Task: estimate the PBE+D3(BJ) result for trigonal WMoSSe$_3$ [#156].
Answer: volume of the unit cell 230.0 Å³ and number of formula units Z 2

Task: estimate the r2SCAN result for Cu2AgIn3 [R-3m].
Answer: conventional cell volume (hexagonal axes, Z = 3) 337.7 Å³

Q: What does r²SCAN+SOC give for hexagonal HfCuZn [#187]?
A: The unit cell volume (Z = 1) is 47.05 Å³ and the volume per atom is 15.68 Å³.

Task: estimate the r²SCAN+rVV10 result for monoclinic Y$_5$GeTe$_5$ [#12].
Answer: volume of the unit cell (Z = 2) 676.5 Å³

Task: estimate the LDA result for ilmenite-type ZnSnO3 [R-3].
Answer: unit cell volume (hexagonal axes, 30 atoms) 335.3 Å³

Q: What does MACE-MPA-0 (machine-learned potential) give for trigonal Hf$_2$CoPtGe$_2$ [#156]?
A: The cell volume V (Z = 1) is 101.3 Å³ and the volume per atom is 16.88 Å³.

Task: estimate the r2SCAN result for Tl2HgNp3O12 [C2/m].
Answer: unit cell volume 645.8 Å³, number of formula units Z 2 and volume per atom 17.94 Å³

Q: What does mBEEF give for tetragonal BeCu$_2$SiTe$_4$ [#121]?
A: The cell volume V is 395.7 Å³, the number of atoms in the cell is 16 and the volume per atom is 24.73 Å³.

Q: What does r²SCAN+rVV10 give for trigonal TaW$_3$Se$_5$Te$_3$ [#156]?
A: The unit cell volume is 276.6 Å³ and the number of formula units Z is 1.

Task: estimate the N12 result for monoclinic LiMgAg$_2$Au$_3$ [#5].
Answer: unit cell volume 255.5 Å³ and number of atoms in the cell 14

Task: estimate the PET-OMAD-S+D3(BJ) (machine-learned potential) result for trigonal MgCdS$_2$ [#156].
Answer: unit-cell volume 91.81 Å³ and number of formula units Z 1

Task: estimate the r²SCAN+rVV10 result for triclinic C$_{24}$H$_{15}$F$_6$O$_8$NS$_8$ [#2].
Answer: cell volume V (Z = 1) 636.3 Å³

Q: What does r2SCAN give for cubic Be$_4$SiN$_4$ [#215]?
A: The cell volume V (Z = 1) is 65.34 Å³ and the volume per atom is 7.260 Å³.

Q: What does PW91 give for fluorite-type CoSi2 [Fm-3m]?
A: The volume of the conventional unit cell is 156.1 Å³ and the number of formula units Z is 4.

Task: estimate the GFN1-xTB (tight binding) result for PtS [Fm-3m].
Answer: volume of the unit cell 135.8 Å³ and number of atoms in the cell 8

Task: estimate the PET-OMat-S (machine-learned potential) result for cubic V$_6$RhNi [#200].
Answer: cell volume V 105.6 Å³ and number of atoms in the cell 8

Q: What does r²SCAN+rVV10 give for ZnAl2S4 [R3m]?
A: The unit cell volume (hexagonal axes, 21 atoms) is 406.6 Å³.

Task: estimate the r²SCAN+rVV10 result for tetragonal RbCeSe$_4$ [#125].
Answer: volume of the conventional unit cell 350.9 Å³ and number of atoms in the cell 12

Q: What does PBEsol give for cubic Au$_3$Sb [#221]?
A: The conventional cell volume is 75.31 Å³ and the number of atoms in the cell is 4.

Task: estimate the r2SCAN result for trigonal CrHfAs$_2$ [#164].
Answer: unit cell volume (Z = 1) 73.94 Å³

Q: What does PBEsol give for monoclinic In$_5$N$_2$As$_3$ [#5]?
A: The conventional cell volume is 443.5 Å³ and the number of atoms in the cell is 20.

Q: What does PBEsol give for Na2ScRuO6 (sodium scandium ruthenium oxide) [I4/mmm]?
A: The cell volume V (20 atoms) is 239.2 Å³ and the volume per atom is 11.96 Å³.

Q: What does PBEsol give for rhombohedral Hf$_4$AuCu$_2$Ga [#166]?
A: The unit cell volume (hexagonal axes, Z = 3) is 417.9 Å³ and the volume per atom is 17.41 Å³.

Q: What does r²SCAN+U give for monoclinic Ba$_3$Fe$_2$Ge$_4$O$_{14}$ [#5]?
A: The unit-cell volume is 666.5 Å³ and the number of atoms in the cell is 46.

Task: estimate the r²SCAN+rVV10 result for orthorhombic Hg$_2$TeO$_3$ [#28].
Answer: conventional cell volume (Z = 2) 233.2 Å³ and volume per atom 19.43 Å³

Task: estimate the AM05 result for orthorhombic Ta$_3$Ge$_4$Si$_2$ [#21].
Answer: unit cell volume (18 atoms) 273.7 Å³ and volume per atom 15.20 Å³

Task: estimate the HSE06 result for HgZn3SSe3 [Cm].
Answer: volume of the conventional unit cell 379.6 Å³, number of formula units Z 2 and volume per atom 23.73 Å³

Q: What does r²SCAN+rVV10 give for Ag2HgSiTe3Se [Cm]?
A: The conventional cell volume is 470.1 Å³ and the number of atoms in the cell is 16.

Task: estimate the r²SCAN+D3(BJ) result for monoclinic OsOBrCl [#15].
Answer: unit cell volume (Z = 4) 319.1 Å³ and volume per atom 19.95 Å³

Task: estimate the r2SCAN result for rhombohedral Sn$_3$NO$_4$F$_3$ [#146].
Answer: conventional cell volume (hexagonal axes, 33 atoms) 576.1 Å³

Task: estimate the r2SCAN result for orthorhombic Y$_2$Cu [#62].
Answer: cell volume V (12 atoms) 297.5 Å³

Task: estimate the r²SCAN+rVV10 result for cubic Fe$_7$Cu [#225].
Answer: unit-cell volume 379.2 Å³, number of atoms in the cell 32 and volume per atom 11.85 Å³